DFT results

DFT-r2SCAN gives IrAs3 (Im-3) a highest polar longitudinal optical phonon frequency of 289 cm^-1. DFT-r2SCAN gives BaNd2BeO5 (P21/c) a Bader partial charge averaged over Ba sites of 1.51 e, a Bader partial charge averaged over Nd sites of 2.16 e, a Bader partial charge averaged over Be sites of 1.74 e and a Bader partial charge averaged over O sites of -1.52 e. r²SCAN+U gives LiO6Si2Ti pyroxene a Curie temp. of 2.4 K, a T_ord (mean field) of 4.4 K, a paramagnetic Curie–Weiss temperature of 4.4 K, a magnon bandwidth of 4.5 meV, a spin stiffness D of 5.4 meV Å² and an A_exch of 0.02 pJ/m. DFT-HSE06 gives Si3TeS2 (P3m1) a calculated energy band gap of 0.2 eV. DFT-PBEsol predicts that NbPtZn (P-6m2) has an elastic tensor component C13 of 98.66 GPa, an elastic tensor component C33 of 423.1 GPa, an elastic tensor component C44 of 67.11 GPa, a free-carrier plasma energy averaged over all directions of 5.334 eV, a basal-plane Drude plasma energy ħω_p of 4.064 eV and a c-axis Drude plasma frequency of 7.233 eV. r²SCAN+rVV10 gives BiCdCsTe3 (Cmcm) an electron band mass of 0.16 m₀. r²SCAN+U and HSE06 predicts that AgMnO8P2 (C2/m) has a low-frequency dielectric constant of 10. DFT-r2SCAN gives Cu3GaLa2 (Pmm2) a real part of the dielectric function at 633 nm of -11 and an ε″(633 nm) of 11. r²SCAN+U predicts that KSnMoF6 (P3) has an energy offset ΔE to the next same-spin valence band of 0.19 eV. r²SCAN+rVV10 predicts that In2Li2Se6Si (Cc) has an electron band mass of 0.35 m₀. DFT-r2SCAN gives ordered CaMg1.5Zn0.5 (P63/mmc) an Im ε_inter at ħω = 3 eV of 4.7 and an Im ε_inter at ħω = 5 eV of 2.7. DFT-r2SCAN gives the (02-1) surface of Ti6VO12 (P1) a vacuum work function of 4.1 eV. r²SCAN with HSE06's shift predicts that Al–Ti–B–Si–O glass (11.4 at.% Al, 8.8 at.% Ti, 8.4 at.% B, 8.1 at.% Si and 63.4 at.% O) (remark: a learned potential made the glass) has a calculated optical band gap (Tauc) of 4.552 eV and a refractive index n at λ = 633 nm of 1.709. r²SCAN+rVV10 gives C12H14O5S (P-1) a C–H nearest-neighbor distance of 1.09 Å, a C–O nearest-neighbor distance of 1.22 Å, an O–S nearest-neighbor distance of 1.44 Å and a shortest C–C bond length of 1.47 Å. HSE06+SOC predicts that Cu2MgSnS4 (I-42m) has a Seebeck coefficient at zero doping and 900 K with 1/τ(E) ∝ DOS(E) of -804 uV/K. DFT-r2SCAN predicts that Ag2AsAuS4 (I-4) has an electron effective mass m_n* (density of states) of 0.080 m₀, a conduction-band effective DOS at 300 K of 5.7e+17 per cm³, a splitting between the lowest and second-lowest conduction bands of 2.27 eV, an effective mass (holes) of 0.76 m₀, a m*_DOS,h of 1.5 m₀ and a N_V (300 K) of 4.8e+19 per cm³. DFT-r2SCAN gives Fe4Ge6Sc (Fmm2) a volume dependence of the magnetic moment, ∂ln m/∂ln V of 5.40 and an inverse volume compressibility of 119 GPa. DFT-r2SCAN predicts that CsO6Te2 (R-3m) (absolute temperature 600 K) has a cubic anharmonic force as a percentage of the harmonic force at classical thermal displacements of 22, a four-phonon share of heat-carrying phonon scattering in per cent of 20 and a percentage of κ_lat carried by phonon coherences of 36. r²SCAN+rVV10 gives C6H16CaN14O10 (P-1) a calculated energy band gap of 1.6 eV. DFT (LDA) gives Co9IrNi2 (P-62m) a magnetization M of 1.3 Bohr magnetons per atom. r²SCAN's bands fitted to HSE06's (with spin-orbit coupling) gives Ag2In2SiSe6 (Cc) an E_g of the adopted band structure in HSE06 with spin-orbit interaction of 1.41 eV. r²SCAN+rVV10 predicts that As3BrHg2 (C2/c) (absolute temperature 600 K) has a median mean free path (MFP) of heat-conducting phonons of 5.7 nm, a median v_g (heat carriers) of 1.3 km s⁻¹ and a median heat-carrier lifetime of 4.2 ps. DFT-r2SCAN predicts that MgCrF6 (R-3) has a modulus of rigidity of 36 GPa and an E of 76 GPa. DFT-r2SCAN predicts that calcium hafnate (Imma) has a ν of the strongest IR band of 276 cm^-1, an absolute infrared intensity of the most intense band of 934 km/mol, a total infrared absorption intensity of 5492 km/mol and a highest polar longitudinal optical phonon frequency of 743 cm^-1.